Simulation summary

At the r²SCAN level, TlCo2Se2 in I4/mmm (remark: doubtful: it relaxed to a cell whose proportions differ from the given one's by over 8%) shows a unit cell volume of 208.9 Å³, a number of formula units Z of 2 and a volume per atom of 20.89 Å³. At the SevenNet-0 (machine-learned potential) level, AlAu4Sc in F-43m shows a volume of the unit cell of 462.0 Å³, a number of formula units Z of 4 and a volume per atom of 19.25 Å³. According to r2SCAN+U, Mn(SeO3)2 in P21/c has a unit cell volume of 251.8 Å³ and a number of atoms in the cell of 18. At the r²SCAN level, CdMgSe2 in Pmmn shows a unit cell volume of 174.6 Å³ and a number of atoms in the cell of 8. At the r2SCAN+D3(BJ) level, rock-salt NaBr shows a conventional cell volume (Z = 4) of 204.7 Å³. At the r²SCAN level, Ag3SF in R3c shows a unit-cell volume (hexagonal axes) of 551.4 Å³ and a number of formula units Z of 6. According to GGA-PBE, Ga16Fe7Zr6 in I4/mmm has a unit-cell volume of 907.7 Å³ and a number of formula units Z of 2. According to GGA-PBEsol, Fe2TiTa5 in P-4m2 has a unit cell volume (Z = 1) of 124.5 Å³. At the GGA-PBEsol level, Bi4Mn2CdCa in Pmm2 shows a unit cell volume (8 atoms) of 203.6 Å³. According to r²SCAN, L12 Rh3Nb has a unit cell volume (Z = 1) of 57.79 Å³. At the r²SCAN level, LaAl6 in Pm-3m shows a unit cell volume (7 atoms) of 219.5 Å³. According to r2SCAN+rVV10+SOC, Au2Cs4SbP in Amm2 has a unit cell volume (16 atoms) of 595.3 Å³. According to GGA-PBE, Y2Co7 in R-3m has a conventional cell volume (hexagonal axes) of 772.2 Å³ and a number of formula units Z of 6. At the MACE-MPA-0+D3(BJ) (machine-learned potential) level, SnPbO3 in P4mm shows a unit-cell volume of 69.84 Å³ and a number of atoms in the cell of 5. At the rev-vdW-DF2 level, NbMo3Se7Te in P3m1 shows a volume of the unit cell (12 atoms) of 256.7 Å³. At the r²SCAN level, MnFe5 in P63mc shows a unit-cell volume of 149.3 Å³ and a number of formula units Z of 2.